Ag₂GaAlS₄ (space group Ama2, orthorhombic) / DFT (PBEsol) / cell volume V: 672.2 Å³ / number of formula units Z: 4
Sn₂GeSiO₈ (space group Pm, monoclinic) / DFT (PBEsol) / cell volume V: 124.2 Å³ / number of formula units Z: 1
CsTiBr₃ (space group P6₃/mmc, hexagonal) / SCAN (remark: doubtful) / cell volume V: 317.2 Å³ / number of formula units Z: 2
HfZrGe₂O₈ (space group I-4m2, tetragonal) / r2SCAN meta-GGA / cell volume V: 280.6 Å³ / number of formula units Z: 2
Zr₇NbW (space group R3, rhombohedral) / r2SCAN meta-GGA / cell volume V (hexagonal axes, 27 atoms): 588.6 Å³
TlIBr (space group I4/mmm, tetragonal) / r2SCAN+rVV10 / cell volume V: 458.4 Å³ / number of formula units Z: 4
MgZn₇O₈ (space group P3m1, trigonal) / rigid-ion Morse (force field) / cell volume V: 186.9 Å³ / number of atoms in the cell: 16
Cu₆Mn₉O₂₀ (space group P-1, triclinic) / r2SCAN+U / cell volume V: 728.0 Å³ / number of formula units Z: 2
LiBaInBi₂ (space group I-4m2, tetragonal) / r2SCAN+rVV10 / cell volume V (Z = 2): 315.4 Å³
bcc elemental iron (space group Im-3m, cubic) / SevenNet-l3i5 (machine-learned potential) / cell volume V: 22.97 Å³ / number of atoms in the cell: 2
PbBiO2Br (space group I4mm) / r2SCAN+rVV10 / cell volume V: 202.7 Å³ / number of atoms in the cell: 10
Mg₃ScAg₄ (space group P4/mmm, tetragonal) / r2SCAN meta-GGA / cell volume V: 148.6 Å³ / number of formula units Z: 1
iron(III) oxychloride (FeOCl) (space group I4₁md, tetragonal) / r2SCAN+U / cell volume V: 385.9 Å³ / number of atoms in the cell: 24
Sn₃GeO₈ (space group Pmmm, orthorhombic) / PET-OMat-S (machine-learned potential) / cell volume V: 143.4 Å³ / number of atoms in the cell: 12
Ba₄Ga₅ (space group P6₃/mmc, hexagonal) / r2SCAN meta-GGA / cell volume V (Z = 2): 549.0 Å³
SrZr₄Te₈ (space group C2/m, monoclinic) / DFT (PBEsol) / cell volume V (Z = 2): 865.3 Å³ / volume per atom: 33.28 Å³
Fr3CsCuBr3 (space group Amm2) / r2SCAN meta-GGA / cell volume V: 822.5 Å³ / number of formula units Z: 2 / volume per atom: 51.40 Å³
VCr₃ (space group Immm, orthorhombic) / r2SCAN meta-GGA / cell volume V: 93.68 Å³ / number of formula units Z: 2
HgO (space group P42/ncm) / r2SCAN+rVV10 / cell volume V: 143.0 Å³ / number of atoms in the cell: 8 / volume per atom: 17.87 Å³
Ti₂Nb₂MoNi (space group P4mm, tetragonal) / r2SCAN meta-GGA / cell volume V: 94.90 Å³ / number of formula units Z: 1
YHf2Zr (space group P-6m2) / PET-MAD-S 1.6 (machine-learned potential) / cell volume V (4 atoms): 98.58 Å³
chalcopyrite magnesium silicon arsenide (space group I-42d, tetragonal) / r2SCAN+D3(BJ) / cell volume V (16 atoms): 367.9 Å³ / volume per atom: 22.99 Å³
Ga₄TeSe₃ (space group Cm, monoclinic) / r2SCAN meta-GGA / cell volume V: 876.8 Å³ / number of atoms in the cell: 32
Li₆Br₂ICl₃ (space group P1, triclinic) / DFT (PBEsol) / cell volume V (Z = 1): 279.5 Å³ / volume per atom: 23.29 Å³
Mn₃RhB (space group Pm-3m, cubic) / r2SCAN meta-GGA / cell volume V (Z = 1): 63.70 Å³
CdSnO₂ (space group P4/nmm, tetragonal) / rev-vdW-DF2 / cell volume V (Z = 2): 161.1 Å³
CaY₂Po₃ (space group P-3m1, trigonal) / DFT (PBEsol) / cell volume V: 188.5 Å³ / number of atoms in the cell: 6 / volume per atom: 31.41 Å³
Pd₆SiGe₂ (space group P3, trigonal) / DFT (PBE) / cell volume V (Z = 1): 136.8 Å³ / volume per atom: 15.20 Å³
Sc₇TiP₈ (space group Fm-3m, cubic) / r2SCAN meta-GGA / cell volume V: 1171 Å³ / number of atoms in the cell: 64
ScGaN2 (space group R-3m) / PET-OMat-S (machine-learned potential) / cell volume V (hexagonal axes): 128.1 Å³ / number of formula units Z: 3 / volume per atom: 10.67 Å³
hcp copper (space group P6₃/mmc, hexagonal) / r2SCAN meta-GGA / cell volume V: 22.99 Å³ / number of atoms in the cell: 2
In₂IF₂ (space group I4/mmm, tetragonal) / r2SCAN+rVV10 / cell volume V (10 atoms): 213.8 Å³